BaIr2Bi2 (I4/mmm) / DFT (PBEsol) / unit cell volume (Z = 2) 254.9 Å³
MgCdGe2P4 (I-4) / DFT (PBEsol) / cell volume V (16 atoms) 352.0 Å³ / volume per atom 22.00 Å³
Sn4SSe2Te (I-4m2) / DFT (PBEsol) / unit cell volume 432.2 Å³ / number of formula units Z 2
In4As2Se3 (Cc) / r²SCAN+rVV10 / conventional cell volume (36 atoms) 1027 Å³ / volume per atom 28.52 Å³